| Compound | Theory | Remark | Result |
|---|---|---|---|
| amorphous In54Sn46 oxide | r2SCAN+rVV10 | a learned potential made the glass | harmonic heat capacity (500 K) 0.426 J/(g K); harmonic heat capacity (600 K) 0.439 J/(g K) |
| glassy aluminum magnesium oxide (Al$_{0.7}$Mg$_{0.3}$O$_{1.35}$) | r2SCAN+rVV10 | a learned potential made the glass | harmonic heat capacity (500 K) 1.03 J/(g K); harmonic heat capacity (600 K) 1.09 J/(g K) |
| glassy Al-Sr-Zr-O (cation ratio Al:Sr:Zr = 82:13:5) | r2SCAN+rVV10 | a learned potential made the glass | harmonic heat capacity (100 K) 0.225 J/(g K); harmonic heat capacity (150 K) 0.368 J/(g K); harmonic heat capacity (200 K) 0.491 J/(g K); harmonic heat capacity (250 K) 0.592 J/(g K); harmonic heat capacity (300 K) 0.671 J/(g K); harmonic heat capacity (400 K) 0.780 J/(g K) |
| glassy Te-Se-Ge-Si (28 at.% Se, 25 at.% Ge and 6 at.% Si, balance Te) | r2SCAN+rVV10 | a learned potential made the glass | harmonic heat capacity (500 K) 0.259 J/(g K); harmonic heat capacity (600 K) 0.261 J/(g K) |
| amorphous Ta52Ge48 oxide | r2SCAN+rVV10 | a learned potential made the glass | harmonic heat capacity (100 K) 0.155 J/(g K); harmonic heat capacity (150 K) 0.225 J/(g K); harmonic heat capacity (200 K) 0.280 J/(g K); harmonic heat capacity (250 K) 0.322 J/(g K); harmonic heat capacity (300 K) 0.355 J/(g K); harmonic heat capacity (400 K) 0.400 J/(g K) |
| amorphous B58Si24Y18 oxynitride with 43% N | r2SCAN+rVV10 | a learned potential made the glass | harmonic heat capacity (500 K) 0.887 J/(g K); harmonic heat capacity (600 K) 0.954 J/(g K) |
| glassy titanium bismuth oxide (Ti$_{0.51}$Bi$_{0.49}$O$_{1.755}$) | r2SCAN+rVV10 | a learned potential made the glass | harmonic heat capacity (100 K) 0.160 J/(g K); harmonic heat capacity (150 K) 0.229 J/(g K); harmonic heat capacity (200 K) 0.281 J/(g K); harmonic heat capacity (250 K) 0.319 J/(g K); harmonic heat capacity (300 K) 0.347 J/(g K); harmonic heat capacity (400 K) 0.381 J/(g K) |
| non-crystalline Fe-B-P-Co (10 at.% B, 10 at.% P and 5 at.% Co, balance Fe) | r2SCAN | a learned potential made the glass | harmonic heat capacity (500 K) 0.483 J/(g K); harmonic heat capacity (600 K) 0.490 J/(g K) |
| glassy silicon boron aluminum oxide (Si$_{0.38}$B$_{0.34}$Al$_{0.28}$O$_{1.69}$) | r2SCAN+rVV10 | a learned potential made the glass; the cells have voids | harmonic heat capacity (500 K) 1.05 J/(g K); harmonic heat capacity (600 K) 1.13 J/(g K) |
| glassy Se-Ge (8 at.% Ge, balance Se) | r2SCAN+rVV10 | a learned potential made the glass | harmonic heat capacity (100 K) 0.227 J/(g K); harmonic heat capacity (150 K) 0.266 J/(g K); harmonic heat capacity (200 K) 0.286 J/(g K); harmonic heat capacity (250 K) 0.296 J/(g K); harmonic heat capacity (300 K) 0.303 J/(g K); harmonic heat capacity (400 K) 0.309 J/(g K) |
| glassy Se-Te-In-Ge (16 at.% Te, 13 at.% In and 10 at.% Ge, balance Se) | r2SCAN+rVV10 | a learned potential made the glass | harmonic heat capacity (100 K) 0.202 J/(g K); harmonic heat capacity (150 K) 0.235 J/(g K); harmonic heat capacity (200 K) 0.250 J/(g K); harmonic heat capacity (250 K) 0.259 J/(g K); harmonic heat capacity (300 K) 0.263 J/(g K); harmonic heat capacity (400 K) 0.268 J/(g K) |
| glassy tantalum titanium silicon tellurium oxide (Ta$_{0.31}$Ti$_{0.31}$Si$_{0.17}$Te$_{0.21}$O$_{2.155}$) | r2SCAN+rVV10 | a learned potential made the glass | harmonic heat capacity (500 K) 0.498 J/(g K); harmonic heat capacity (600 K) 0.518 J/(g K) |
| amorphous Hf57Si43 oxynitride with 12% N | r2SCAN+rVV10 | a learned potential made the glass | harmonic heat capacity (500 K) 0.422 J/(g K); harmonic heat capacity (600 K) 0.442 J/(g K) |
| glassy hafnium magnesium oxide (Hf$_{0.57}$Mg$_{0.43}$O$_{1.57}$) | r2SCAN+rVV10 | a learned potential made the glass | harmonic heat capacity (100 K) 0.136 J/(g K); harmonic heat capacity (150 K) 0.212 J/(g K); harmonic heat capacity (200 K) 0.273 J/(g K); harmonic heat capacity (250 K) 0.319 J/(g K); harmonic heat capacity (300 K) 0.352 J/(g K); harmonic heat capacity (400 K) 0.394 J/(g K) |
| non-crystalline Ni-Zn (43 at.% Zn, balance Ni) | r2SCAN | a learned potential made the glass; some cells are partly ordered | harmonic heat capacity (500 K) 0.395 J/(g K); harmonic heat capacity (600 K) 0.398 J/(g K) |
| glassy Si-Sr-O (cation ratio Si:Sr = 85:15) | r2SCAN+rVV10 | a learned potential made the glass | harmonic heat capacity (500 K) 0.849 J/(g K); harmonic heat capacity (600 K) 0.902 J/(g K) |